MgHg<sub>3</sub>O<sub>4</sub> [C2] by r2SCAN+rVV10 -> cell volume 2323 Å³, number of formula units Z 20